Computed values

r2SCAN gives Sn2Au2Ba in P4/nmm, No. 129 an E_hull of 0.0 meV/atom, a cohesive energy per atom of 3.72 eV/atom, a DOS(EF) of 0.43 per eV per atom, a Sommerfeld constant without mass enhancement of 5.00 mJ/(mol K²), a volumetric mass density of 9.70 g cm⁻³ and a spin-orbit-corrected formation energy per atom of -0.647 eV/atom. r2SCAN gives Pt3CrY2Ge4 in P-4m2, No. 115 an E_hull of 0.0 meV/atom, a cohesive energy per atom of 5.29 eV/atom, a DOS(EF) of 0.32 per eV per atom, a Sommerfeld constant without mass enhancement of 7.5 mJ/(mol K²), a volumetric mass density of 10.04 g cm⁻³ and a spin-orbit-corrected formation energy per atom of -0.848 eV/atom. r2SCAN gives Mg3AuIn in C2/m an E_hull of 64 meV/atom, a cohesive energy per atom of 2.49 eV/atom, a DOS(EF) of 0.31 per eV per atom, a Sommerfeld constant without mass enhancement of 3.70 mJ/(mol K²), a volumetric mass density of 5.93 g cm⁻³ and a spin-orbit-corrected formation energy per atom of -0.308 eV/atom. r2SCAN predicts that Cu3Ir2La3 in Cmcm, No. 63 has an E_hull of 49 meV/atom, a cohesive energy per atom of 5.15 eV/atom, a DOS(EF) of 0.57 per eV per atom, a Sommerfeld constant without mass enhancement of 10.72 mJ/(mol K²), a volumetric mass density of 9.20 g cm⁻³ and a spin-orbit-corrected formation energy per atom of -0.427 eV/atom. r2SCAN predicts that La3Pt4Sb4 in Immm has an E_hull of 77 meV/atom, a cohesive energy per atom of 5.17 eV/atom, a DOS(EF) of 0.30 per eV per atom, a Sommerfeld constant without mass enhancement of 7.7 mJ/(mol K²), a volumetric mass density of 10.3 g cm⁻³ and a spin-orbit-corrected formation energy per atom of -1.082 eV/atom. r2SCAN predicts that Pd2DyGe2 in I4/mmm, No. 139 has an E_hull of 0.0 meV/atom, a DOS(EF) of 0.46 per eV per atom, a Sommerfeld constant without mass enhancement of 5.40 mJ/(mol K²) and a volumetric mass density of 9.56 g cm⁻³. r2SCAN predicts that Mg2SrSi in P4/nmm, No. 129 has an E_hull of 72 meV/atom, a cohesive energy per atom of 2.76 eV/atom, a DOS(EF) of 0.14 per eV per atom, a Sommerfeld constant without mass enhancement of 1.36 mJ/(mol K²) and a volumetric mass density of 2.62 g cm⁻³. r2SCAN gives Au4Mg2Ca2Ba3 in P-3m1, No. 164 an E_hull of 91 meV/atom, a cohesive energy per atom of 3.07 eV/atom, a DOS(EF) of 0.54 per eV per atom, a Sommerfeld constant without mass enhancement of 14.1 mJ/(mol K²), a volumetric mass density of 6.21 g cm⁻³ and a spin-orbit-corrected formation energy per atom of -0.589 eV/atom. r2SCAN predicts that Ni4Mn3Zr2 in C2/m, No. 12 has an E_hull of 71 meV/atom, a cohesive energy per atom of 4.68 eV/atom, a DOS(EF) of 0.70 per eV per atom, a Sommerfeld constant without mass enhancement of 14.76 mJ/(mol K²) and a volumetric mass density of 7.73 g cm⁻³. r2SCAN gives CoSrAs2 in Cmcm, No. 63 an E_hull of 68 meV/atom, a cohesive energy per atom of 3.75 eV/atom, a DOS(EF) of 0.40 per eV per atom, a Sommerfeld constant without mass enhancement of 3.80 mJ/(mol K²) and a volumetric mass density of 6.19 g cm⁻³. r2SCAN gives ordered Hf0.5Ti1.5Sb in I4mm, No. 107 an E_hull of 22 meV/atom, a cohesive energy per atom of 4.80 eV/atom, a DOS(EF) of 0.67 per eV per atom, a Sommerfeld constant without mass enhancement of 4.74 mJ/(mol K²), a volumetric mass density of 8.01 g cm⁻³ and a spin-orbit-corrected formation energy per atom of -0.547 eV/atom. r2SCAN gives GaRuBaP in P4/nmm, No. 129 an E_hull of 123 meV/atom, a cohesive energy per atom of 4.41 eV/atom, a DOS(EF) of 0.31 per eV per atom, a Sommerfeld constant without mass enhancement of 2.92 mJ/(mol K²) and a volumetric mass density of 5.84 g cm⁻³. r2SCAN gives PdNi8Ca3 in R-3m, No. 166 an E_hull of 0.0 meV/atom, a cohesive energy per atom of 4.15 eV/atom, a DOS(EF) of 0.61 per eV per atom, a Sommerfeld constant without mass enhancement of 17.3 mJ/(mol K²) and a volumetric mass density of 6.57 g cm⁻³. r2SCAN predicts that La4InGe in C2/c has an E_hull of 79 meV/atom, a cohesive energy per atom of 4.22 eV/atom, a DOS(EF) of 0.80 per eV per atom, a Sommerfeld constant without mass enhancement of 11.34 mJ/(mol K²) and a volumetric mass density of 6.28 g cm⁻³. r2SCAN predicts that Sc3S4 in C2/m, No. 12 has an E_hull of 0.0 meV/atom, a cohesive energy per atom of 5.63 eV/atom, a DOS(EF) of 0.30 per eV per atom, a Sommerfeld constant without mass enhancement of 5.04 mJ/(mol K²) and a volumetric mass density of 3.10 g cm⁻³. r2SCAN gives Al4PtB in I4_1/amd, No. 141 an E_hull of 19 meV/atom, a cohesive energy per atom of 4.86 eV/atom, a DOS(EF) of 0.31 per eV per atom, a Sommerfeld constant without mass enhancement of 4.44 mJ/(mol K²), a volumetric mass density of 5.74 g cm⁻³ and a spin-orbit-corrected formation energy per atom of -0.487 eV/atom.